Computed values

Ag5Au2Zn5 in C2/m / r2SCAN / density of states at the Fermi level with spin-orbit coupling: 0.24 per eV per atom
Ni2ZnHgGa2 in P-4m2, 2 + 2 superlattice / r2SCAN / R at 589 nm: 40.22 % / n(589 nm): 2.269 / extinction coefficient at 589 nm: 2.120 / n(193 nm): 1.003 / extinction coefficient at 193 nm: 2.041
Rb2BaMo2O8 in R-3m / r2SCAN / enthalpy of formation: -2.51 eV per atom
ScIn in P4/mmm / r2SCAN / In quadrupolar coupling constant CQ (absolute value): 253 MHz / highest-frequency In NQR line: 42.1 MHz
Ca2Al2SiO7 in P21 / r2SCAN / electronic dielectric constant: 2.83 / ε_ion: 6.54 / index of refraction (n): 1.68 / birefringence Δn: 0.009 / optical reflectivity at photon energies below Eg: 0.065 / optical polarizability: 13.5 Å³ per formula unit [observed: Ca2Al2SiO7 (gehlenite, P-421m): refractive index 1.669 (at 589 nm), size of the birefringence 0.011]
4H-SiC, diffusion of interstitial silver, charge state +1 / RPA+ on r2SCAN's orbitals (remark: this method missed its lab check) / migration barrier in the (0 0 1) plane: 0.53 eV
K3DyV2O8 in P-3m1 / r2SCAN / enthalpy of formation: -2.81 eV per atom
Y4GaTeS2 in P2/m / r2SCAN / ⟨V_Bader⟩(Y): 16.4 Å^3 / ⟨V_Bader⟩(Ga): 34.1 Å^3 / ⟨V_Bader⟩(Te): 37.7 Å^3 / ⟨V_Bader⟩(S): 29.0 Å^3
LaMgPd in P-62m, (0001) surface, ending in La3Pd over Mg3Pd2 / r2SCAN / work function Φ: 2.80 eV
BiOI monolayer contacted by Al(110) / r2SCAN+rVV10 with HSE06 band edges (remark: this method failed a lab check: a barrier's change between two contacts, against spectra) / hole barrier height: 2.62 eV
Y3Co3Zn in Cmcm / r2SCAN / shortest Co–Co bond length: 2.30 Å / minimum Co–Zn interatomic distance: 2.51 Å / minimum Y–Co interatomic distance: 2.83 Å
TiVMnN in I4mm / r2SCAN / electronic density of states at the Fermi level N(EF): 0.45 per eV per atom
AuSCl in P-1 / r2SCAN+rVV10 / calculated direct gap Eg,dir with spin-orbit coupling included: 0.65 eV
Fd-3m Si(110) on F-43m GaP(110) / r2SCAN+rVV10 / interface separation energy: 2.81 J m-2 / shortest nearest-neighbor distance across the interface: 2.28 Å / interface dipole Δ: 0.111 eV
kalicinite (KHCO3) / r2SCAN and r2SCAN+rVV10 / highest polar LO phonon frequency: 3003 1/cm
Ge2H4O2SSe in Pc, at 4 GPa / rVV10 / V/N: 12.9 Å³/atom
ScNbIr2Sb2 in Pmn21 / r2SCAN + SOC (remark: The undoped crystal's own electrons and holes change the coefficient by 10 μV/K or more up to 10¹⁸ per cm³ at 600 K and up to 10¹⁹ at 900 K, and the second set's often at heavier doping and lower temperature too. Those values, of which some even have their sign reversed, hang on the gap, and on giving electrons and holes the same relaxation time. HSE06 gives these bands a gap of 0.94 eV) / undoped Seebeck coefficient at 300 K in the density-of-states scattering model: -218 μV/K / undoped Seebeck coefficient at 600 K in the density-of-states scattering model: -79 μV/K / undoped Seebeck coefficient at 900 K in the density-of-states scattering model: -49 μV/K
a-Se0.69Ge0.25P0.06 / r2SCAN with HSE06's shift (remark: a learned potential made the glass) / n at 1550 nm: 2.467
Ca3Ni2Sn7 in Cmmm / r2SCAN / bulk resistivity times mean free path along the axis where the product is largest: 34.4 ×10⁻¹⁶ Ω m²
TiOs/diamond(100) Schottky junction / r2SCAN / specific interface energy γi: 3.93 J m-2
Sr5Ag2In in Fmmm, La substituting for Sr (9-fold site), 1 in 20 / rMS-RPBEl / average DOS within approximately ±0.4 eV of the Fermi level: 0.822 states/eV per atom
CdSiN2 in I-42d, -1.2% biaxial strain in the (001) plane / HSE06 / frequency of the lowest Γ-point optical mode (negative values denote imaginary frequencies): 133.4 1/cm
P4/mmm MnPt(110)/P6/mmm YCu5(10-10) interface / r2SCAN+rVV10 / interface separation energy: 3.24 J m-2 / shortest nearest-neighbor distance across the interface: 2.52 Å / contact potential difference Φ(MnPt) − Φ(YCu5): 1.18 eV
CaPuO2I in P21/m / r2SCAN / second-order elastic constant C44: 39.7 GPa / second-order elastic constant C55: 17.7 GPa / second-order elastic constant C66: 7.9 GPa / second-order elastic constant C15: -3.4 GPa / second-order elastic constant C25: -8.1 GPa / second-order elastic constant C35: -10.5 GPa
BiAlxY1−xO3 (x = 0.75)/SrSnxTi1−xO3 (x = 0.5) heterojunction (substrate: SrTiO3(001)) / a dielectric-dependent hybrid + SOC / valence band offset Ev(BiAl0.75Y0.25O3) − Ev(SrSn0.5Ti0.5O3): 1.064 eV / calculated Eg(BiAl0.75Y0.25O3): 3.207 eV / calculated Eg(SrSn0.5Ti0.5O3): 5.305 eV
Ca4Au3Sb in I4/mmm / r2SCAN / K0: 52 GPa
NiAs-type MnSb in P63/mmc / r2SCAN / ω_max: 236 1/cm / ⟨ωph⟩: 136 1/cm / equivalent Debye temperature for the first phonon frequency moment: 261 K / largest phonon DOS gap: 19 1/cm / phonon zero-point energy EZP: 25.3 meV atom⁻¹ / heat capacity per unit mass at constant volume and 298 K: 0.271 J/g·K
In2GeSe in I-42d / HSE06 / V/N: 29.7 Å³/atom
AcAlNpO6 in P312 / r2SCAN / hole effective density of states (Nv) at 300 K: 1.1e+21 per cm³ / E(VB) − E(VB−1) in the spin channel of the valence-band maximum: 0.67 eV / separation of the valence-band edges of the two spin channels: 0.50 eV
I4/mcm CoSn2(110)/P4/nmm SrTiN2(001) interface / r2SCAN+rVV10 / shortest nearest-neighbor distance across the interface: 2.15 Å / interface dipole Δ: 2.63 eV
Nb9AsO25 in P4/n, -3% uniaxial strain along [110] / PBEsol / orientationally averaged effective hole mass (harmonic average): 4.200 m0 / E(ε) − E(0): 8.130 meV atom⁻¹ / uniaxial stress (tension positive): -6.320 GPa
HfTiF6 in R-3m / r2SCAN+U / average Bader charge of Hf: 2.92 e / average Bader charge of Ti: 1.74 e / average Bader charge of F: -0.78 e